Simulation summary

Compound  Space group  System  Functional  CBM exchange splitting ΔEex (G₀W₀/r²SCAN) [eV]  VBM spin splitting from G0W0 with an r2SCAN starting point [eV]
calcite-type vanadium borate  R-3c, no. 167  start: r²SCAN  G0W0 from r2SCAN  1.33  2.98